## ordered Sn0.125Ge0.875 [P-43m], temperature: 600 K
DFT-r2SCAN results
lattice thermal conductivity: 16 W/(m K)
isotopically pure lattice thermal conductivity: 17 W/(m K)
lattice thermal conductivity in 100 nm grains: 7.4 W/(m K)
lattice thermal diffusivity: 9.9 mm²/s
isochoric heat capacity: 1.67 MJ/(m³ K)
heat capacity weighted anharmonic linewidth percent of frequency: 1.1

## FrNiTiOF5 [Imma]
r2SCAN+U results
field gradient Vzz (Ti): -11.4 ×10²¹ V/m²
field gradient's asymmetry (Ti): 0.00
quadrupole coupling size (Ti): 68.2 MHz
highest NQR line (Ti): 14.6 MHz
field gradient Vzz (O): 0.171 ×10²¹ V/m²
field gradient's asymmetry (O): 0.12

## CrSnRuO6 [P42nm], temperature: 300 K
r2SCAN+U results
lattice thermal conductivity: 23 W/(m K)
isotopically pure lattice thermal conductivity: 24 W/(m K)
lattice thermal conductivity in 100 nm grains: 11 W/(m K)
lattice thermal diffusivity: 8.4 mm²/s
isochoric heat capacity: 2.79 MJ/(m³ K)
heat capacity weighted anharmonic linewidth percent of frequency: 0.88

## Zr4B2SbS [P-6m2]
DFT-HSE06 results
theoretical band gap: 0.00 eV